Formula	Symmetry	System	Functional	Sommerfeld constant [mJ/(mol K²)]
ordered Ta0.5Nb0.5Te2	P3m1, trigonal	(2+2) SL	PBEsol+DMFT	8.781
HfFeGe	P4/nmm	-	PBEsol+DMFT	4.083
RhAs	Pnma	-	PBEsol+DMFT	2.128
(111) L12 TiIr3 surface	-	4.4 Å slab	PBEsol+DMFT	5.196